Simulation summary

With r2SCAN+rVV10, we obtain for Ag8LaTe6 (space group R-3) an energy above the ground-state hull of 44 meV per atom, a cohesive energy of the solid of 3.32 eV/atom, a total DOS at the Fermi energy of 0.35 per eV per atom, a γ_band of 12.4 mJ/(mol K²), a mass per unit volume of 7.47 g cm⁻³ and a spin-orbit-corrected formation energy per atom of -0.347 eV/atom.
Calculations on Cu4Au4Ge (space group I4/mmm) with DFT (r2SCAN) yield an energy above the ground-state hull of 110 meV per atom, a cohesive energy of the solid of 3.62 eV/atom, a total DOS at the Fermi energy of 0.28 per eV per atom, a γ_band of 5.94 mJ/(mol K²), a mass per unit volume of 13.73 g cm⁻³ and a spin-orbit-corrected formation energy per atom of 0.053 eV/atom.